Calculated properties

r²SCAN predicts that AlPdMg (space group Pnma) has a magnetic moment of 0.00 μB/formula unit.